First-principles data

- LuTiSbO6 (space group P312): HSE06 formation energy from the elements -2.67 eV per atom
- MoCo2IrSi5 (space group Cm): r²SCAN formation energy from the elements -0.40 eV per atom
- TaNb2Se6H3 (space group Cm): r2SCAN+D3(BJ) formation energy from the elements -0.87 eV per atom
- Gd2Zn2O5 (space group C2/m): r²SCAN formation energy from the elements -2.74 eV per atom
- Sc5Co4Sb (space group P4/mmm), ferromagnetic: PBEsol formation energy from the elements -0.40 eV per atom
- Bi5SbTe8S (space group Cm): rev-vdW-DF2 formation energy from the elements -0.22 eV per atom
- LaPt4Al3 (space group R-3m): r²SCAN formation energy from the elements -1.18 eV per atom
- ScAlW3O12 (space group P2_13): PBEsol formation energy from the elements -2.52 eV per atom
- Ru2AgGe (space group Amm2): r²SCAN formation energy from the elements -0.05 eV per atom
- AgRhSe2 (space group R3m): r2SCANh formation energy from the elements -0.43 eV per atom
- TaVGaC (space group P-3m1): r²SCAN formation energy from the elements -0.56 eV per atom
- CoPtSi2 (space group Pmc21): r2SCAN+rVV10 formation energy from the elements -0.60 eV per atom
- ZrTi2Ni3As (space group P4/nmm): r²SCAN formation energy from the elements -0.57 eV per atom
- Y2MgRh2 (space group Immm): r²SCAN formation energy from the elements -0.75 eV per atom
- BiSb3STe5 (space group Pm): rVV10 formation energy from the elements -0.18 eV per atom
- PbSi6C3 (space group R3m): r2SCAN+rVV10 formation energy from the elements 0.19 eV per atom